First-principles data

crystal	symmetry	case	functional	result
L12 Ni3Ge	-	under uniaxial strain of +1.6% in the [111] direction, other dimensions fixed	DFT (PBEsol)	lowest optical phonon frequency at Γ (imaginary shown as negative) 158.8 cm^-1
hexagonal Sc3IrGa3Si2 (scandium iridium gallium silicide)	P-62m	-	DFT (r2SCAN)	formation enthalpy -0.83 eV per atom
Ba2RuOF6	Cc	-	DFT (r2SCAN)	bulk modulus K 65 GPa
orthorhombic Y-V-Fe compound YVFe11	Imm2	-	DFT (r2SCAN)	normalized volume derivative of the magnetic moment, (V/M)(dM/dV) 0.69; inverse volume compressibility 142 GPa